Task: estimate the HSE06 result for Lu2MgGe2 (P4/mbm).
Answer: calculated band gap 0.00 eV

Q: What does r²SCAN give for orthorhombic WIrCo2 intermetallic (Cmcm) (+1.6% biaxial strain in the (010) plane, other dimensions held)?
A: The calculated band gap is 0.00 eV.

Task: estimate the HSE06 result for monoclinic cesium palladium mercury chloride Cs2PdHg2Cl8 (C2/m) (on the lattice of Rb2PdHg2Cl8).
Answer: calculated band gap 3.53 eV

Task: estimate the r²SCAN result for tetragonal Tm4Si2O7S3 (I41/amd) (remark: 4f levels left out).
Answer: calculated band gap 3.10 eV

Q: What does r²SCAN give for the (100) surface of LaPd5Ag2 (I4/mmm) (10.4 Å film)?
A: The calculated band gap is 0.00 eV.

Task: estimate the HSE06 result for monoclinic silver cobalt neptunium sulfide Ag2Co2NpS6 (C2/m).
Answer: calculated band gap 1.09 eV

Q: What does HSEsol give for cubic TiNbMoCu intermetallic (F-43m) (+0.5% biaxial strain in the (001) plane)?
A: The calculated band gap is 0.00 eV.

Task: estimate the HSE06 result for AlSiS (C2/m).
Answer: calculated band gap 1.53 eV